Simulation summary

crystal & space group & method & remark & result \\
\hline
Ga$_8$CrV$_7$O$_{24}$ & P-3m1, #164 & r2SCAN+U & - & volume of the conventional unit cell (Z = 1) 414.0 Å³ \\
Ta3NbN4O4 & Cm & CHGNet 0.3.0 (machine-learned potential) & - & volume of the conventional unit cell 331.7 Å³; number of atoms in the cell 24; volume per atom 13.82 Å³ \\
Sr$_5$Sn$_2$Ge & Fmmm, #69 & r2SCAN meta-GGA & - & volume of the conventional unit cell (Z = 8) 2323 Å³ \\
PtPd$_6$Au & Fm-3m, #225 & GAM & - & volume of the conventional unit cell (32 atoms) 521.6 Å³ \\
InAlNSb & P3m1, #156 & r2SCAN meta-GGA & - & volume of the conventional unit cell 86.51 Å³; number of formula units Z 1 \\
Sc$_4$CrCuC$_4$ & Cm, #8 & r2SCAN meta-GGA & - & volume of the conventional unit cell 273.4 Å³; number of atoms in the cell 20; volume per atom 13.67 Å³ \\
Mg$_2$In & P-62m, #189 & r2SCAN meta-GGA & - & volume of the conventional unit cell 203.7 Å³; number of atoms in the cell 9; volume per atom 22.63 Å³ \\
EuMn$_2$As$_2$ & P-3m1, #164 & SOGGA & not the ground state & volume of the conventional unit cell (Z = 1) 90.77 Å³ \\
Be$_2$CuGaSe$_4$ & I-42m, #121 & revTPSS & - & volume of the conventional unit cell 311.1 Å³; number of formula units Z 2 \\
C & I4/mmm, #139 & rev-vdW-DF2 & - & volume of the conventional unit cell (4 atoms) 28.33 Å³ \\
CoCu$_2$Al$_2$ & I4/mmm, #139 & r2SCAN meta-GGA & - & volume of the conventional unit cell (10 atoms) 119.4 Å³ \\
Ga$_2$TeSe & P3m1, #156 & PBE+D3(BJ) & - & volume of the conventional unit cell 216.6 Å³; number of formula units Z 2 \\
V$_2$IrNiSi$_2$ & R3m, #160 & SCAN & - & volume of the conventional unit cell (hexagonal axes) 258.6 Å³; number of formula units Z 3; volume per atom 14.37 Å³ \\
RaYMn2O5 & P4/mmm & r2SCAN meta-GGA & - & volume of the conventional unit cell 118.4 Å³; number of formula units Z 1 \\
Ag2CuTaTe4 & P-42m & vdW-DF2 & - & volume of the conventional unit cell 278.2 Å³; number of formula units Z 1 \\
ZrSe2 & P21/c & rVV10 & - & volume of the conventional unit cell 292.1 Å³; number of atoms in the cell 12 \\
rocksalt LaS & Fm-3m, #225 & GGA-PBEsol & - & volume of the conventional unit cell 195.9 Å³; number of formula units Z 4 \\
NiB$_2$O$_4$F & P3$_2$, #145 & PBE+U & - & volume of the conventional unit cell (24 atoms) 242.9 Å³ \\
InNbF$_5$ & Imma, #74 & GGA-PBEsol & - & volume of the conventional unit cell (Z = 4) 518.7 Å³; volume per atom 18.53 Å³ \\
YNiBO$_4$ & Pnma, #62 & PBE+U & - & volume of the conventional unit cell (Z = 4) 324.8 Å³ \\
YFe$_2$Co$_3$ & Cmmm, #65 & r2SCAN meta-GGA & - & volume of the conventional unit cell (Z = 2) 172.2 Å³ \\
Zn$_2$As$_2$O$_7$ & C2/c, #15 & r2SCAN meta-GGA & - & volume of the conventional unit cell (44 atoms) 544.2 Å³; volume per atom 12.37 Å³ \\
Ga4AsPSb2 & Pm & PET-MAD-S 1.6 (machine-learned potential) & - & volume of the conventional unit cell 199.6 Å³; number of atoms in the cell 8 \\
Al$_2$PAs & Cm, #8 & PBE+D4 & - & volume of the conventional unit cell (24 atoms) 515.9 Å³ \\
CsNaCdO$_2$ & C2/c, #15 & r2SCAN meta-GGA & - & volume of the conventional unit cell (20 atoms) 380.6 Å³ \\
ScRuP & P-62m, #189 & GGA-PBE & - & volume of the conventional unit cell 135.4 Å³; number of formula units Z 3 \\
C$_{14}$H$_{21}$NO$_2$S & P1, #1 & r2SCAN+rVV10 & - & volume of the conventional unit cell (Z = 2) 679.4 Å³; volume per atom 8.710 Å³ \\
SrMgB$_8$ & Pmn2$_1$, #31 & GGA-PBE & - & volume of the conventional unit cell 198.7 Å³; number of atoms in the cell 20 \\
TaPbS$_2$ & P6$_3$/mmc, #194 & r2SCAN meta-GGA & - & volume of the conventional unit cell (Z = 2) 175.6 Å³ \\
LiIrTe$_2$ & P-3m1, #164 & r2SCANh & - & volume of the conventional unit cell 87.44 Å³; number of atoms in the cell 4 \\
δ-NbNi$_3$ & - & HSE06 hybrid DFT & - & volume of the conventional unit cell 95.53 Å³; number of atoms in the cell 8 \\
AlB$_7$As$_8$ & Imm2, #44 & PET-OMat-S+D3(BJ) (machine-learned potential) & - & volume of the conventional unit cell (32 atoms) 616.4 Å³; volume per atom 19.26 Å³ \\